DFT results

Q: What does r2SCAN+U give for tetragonal Mo2O5 (molybdenum(V) oxide) in I-4?
A: The logarithmic volume derivative of the magnetic moment is 1.37 and the bulk modulus is 145 GPa.

Task: estimate the DFT (r2SCAN) result for trigonal InMn8Zr3 in P3m1.
Answer: logarithmic volume derivative of the magnetic moment 1.19 and bulk modulus 77.0 GPa

Task: estimate the DFT (r2SCAN) result for Ru7IrO16 in Immm.
Answer: logarithmic volume derivative of the magnetic moment 4.39 and bulk modulus 261 GPa

Q: What does DFT (r2SCAN) give for hexagonal Co5FeGe3 in P6_3/mcm?
A: The logarithmic volume derivative of the magnetic moment is 1.42 and the bulk modulus is 186 GPa.

Task: estimate the DFT (r2SCAN) result for tetragonal CuFeNNi2 in P4/mmm.
Answer: logarithmic volume derivative of the magnetic moment 0.65 and bulk modulus 203 GPa

Q: What does DFT (r2SCAN) give for Mn4ZnSnC2 in P-6m2?
A: The logarithmic volume derivative of the magnetic moment is 0.92 and the bulk modulus is 107 GPa.

Q: What does DFT (r2SCAN) give for Ni9IrZn2 in P4/mmm?
A: The logarithmic volume derivative of the magnetic moment is 1.88 and the bulk modulus is 204 GPa.

Q: What does DFT (r2SCAN) give for rhombohedral Fe4V3Zn in R-3m?
A: The logarithmic volume derivative of the magnetic moment is 1.76 and the bulk modulus is 128 GPa.